- Im-3 CoSb3(110) on P-4m2 InGaSb2(100) [zincblende (110)]: r²SCAN+rVV10 shortest distance across the interface 2.35 Å, interface dipole potential step ΔV -0.231 eV
- CsCl-type NdCd(100)/rock-salt CdO(100) interface: r²SCAN+rVV10 shortest distance across the interface 2.26 Å, interface dipole potential step ΔV -0.40 eV